| Formula | Symmetry | experiment | Method | Result |
|---|---|---|---|---|
| ReBe2 | P63/mmc | density 11.632 g/cm³ (X-ray density) | r²SCAN | E_hull 0.0 meV per atom; cohesive energy per atom 5.45 eV per atom; DOS at E_F 0.33 per eV per atom; γ_bare 2.31 mJ/(mol K²); ρ 11.61 g cm⁻³; formation energy with SOC -0.394 eV per atom |
| Sc4RhAg | F-43m | - | r²SCAN | E_hull 0.0 meV per atom; cohesive energy per atom 4.55 eV per atom; DOS at E_F 0.87 per eV per atom; γ_bare 12.24 mJ/(mol K²); ρ 5.24 g cm⁻³ |
| Co8GaIn5Ru2 | I4/mmm, no. 139 | - | PBEsol+DMFT | Sommerfeld coefficient γ 134.27 mJ/(mol K²) |
| Cu5Sn4 with Ni on 3 of 15 Cu sites | - | - | r²SCAN | volume change on formation from the elements -7.75 %; heat of formation -0.0973 eV/atom; energy relative to competing phases -0.0022 eV/atom |
| As3Ca2Rh4Zr | P-4m2, no. 115 | - | r²SCAN | E_hull 67 meV per atom; cohesive energy per atom 4.96 eV per atom; DOS at E_F 0.42 per eV per atom; γ_bare 9.9 mJ/(mol K²); ρ 7.32 g cm⁻³ |
| RhPt5Sn2 | Pbam | - | r²SCAN | E_hull 0.0 meV per atom; cohesive energy per atom 5.44 eV per atom; DOS at E_F 0.53 per eV per atom; γ_bare 10.00 mJ/(mol K²); ρ 17 g cm⁻³; formation energy with SOC -0.362 eV per atom |
| NbS3Br | C2/m | - | r2SCAN+rVV10 | E_hull 39 meV per atom; cohesive energy per atom 4.35 eV per atom; DOS at E_F 0.31 per eV per atom; γ_bare 3.70 mJ/(mol K²); ρ 4.08 g cm⁻³ |
| TaZn2 | P63/mmc, no. 194 | - | r²SCAN | vibrational entropy at 50 K 7.5 J/(mol K); vibrational entropy at 100 K 31.2 J/(mol K); vibrational entropy at 200 K 71.7 J/(mol K); vibrational entropy at 298 K 99.0 J/(mol K); vibrational entropy at 600 K 149.7 J/(mol K); vibrational entropy at 1000 K 187.5 J/(mol K) |
| GePt3Sr4 | Pmm2, no. 25 | - | r²SCAN | E_hull 42 meV per atom; cohesive energy per atom 4.35 eV per atom; DOS at E_F 0.42 per eV per atom; γ_bare 7.92 mJ/(mol K²); ρ 7.55 g cm⁻³; formation energy with SOC -0.800 eV per atom |
| InO6RuSr2 | P21/c, no. 14 | - | r²SCAN | vibrational entropy at 50 K 16 J/(mol K); vibrational entropy at 100 K 61 J/(mol K); vibrational entropy at 200 K 153 J/(mol K); vibrational entropy at 298 K 228 J/(mol K); vibrational entropy at 600 K 383 J/(mol K); vibrational entropy at 1000 K 506 J/(mol K) |
| wadsleyite (Mg2O4Si) | Imma, no. 74 | standard entropy 86.4 J/(mol K) (wadsleyite, 298 K, calorimetry) | r²SCAN | vibrational entropy at 50 K 1.4 J/(mol K); vibrational entropy at 100 K 9.8 J/(mol K); vibrational entropy at 200 K 46.2 J/(mol K); vibrational entropy at 298 K 85.4 J/(mol K); vibrational entropy at 600 K 181.3 J/(mol K); vibrational entropy at 1000 K 263.9 J/(mol K) |
| ThC | P-3m1 | ThC (rock-salt, Fm-3m): heat capacity 44 J/(mol K) (298 K) | PBEsol, harmonic, at constant volume | harmonic lattice specific heat at 298 K computed with the PBEsol functional 44.8 J/(mol K) |